DFT results

formula & space group & functional & result \\
\hline
orthorhombic Hf$_2$CSi & Pmn2$_1$ & PET-MAD-S 1.6 (machine-learned potential) & cell volume (Z = 2) 129.2 Å³; volume per atom 16.15 Å³ \\
Sc3CoGa3Si2 & P-62m & r2SCAN & cell volume 145.6 Å³; number of atoms in the cell 9 \\
rhombohedral InGaS$_2$ & R$\bar{3}$m & TM & cell volume (hexagonal axes) 244.0 Å³; number of formula units Z 3 \\
monoclinic Ta$_2$WS$_2$Se$_4$ & Cm & r²SCAN+D3(BJ) & cell volume 372.6 Å³; number of formula units Z 2; volume per atom 20.70 Å³ \\
monoclinic Cu$_2$Pt$_2$Zr$_3$Hf$_5$ & Cm & PBEsol & cell volume 451.4 Å³; number of formula units Z 2 \\
orthorhombic NiTiSi & Pnma & r²SCANh & cell volume (12 atoms) 154.0 Å³ \\
Cd2SiGeN4 & I-4 & HSE06 & cell volume (16 atoms) 197.3 Å³ \\
triclinic LaSr$_{12}$Ba$_4$AsS$_{16}$ & P$\bar{1}$ & r²SCAN+rVV10 & cell volume (Z = 2) 1948 Å³ \\
monoclinic Ga$_2$MgTe$_4$ & C2 & PBEsol & cell volume 440.3 Å³; number of formula units Z 2 \\
orthorhombic Al$_3$Cu$_2$NiHfSc$_2$ & Amm2 & r2SCAN & cell volume 290.2 Å³; number of formula units Z 2; volume per atom 16.12 Å³ \\
La2SrIn & P4/mmm & r2SCAN & cell volume (Z = 1) 146.5 Å³; volume per atom 36.64 Å³ \\
orthorhombic Zn$_4$La & Cmcm & MACE-MPA-0 (machine-learned potential) & cell volume 400.6 Å³; number of atoms in the cell 20 \\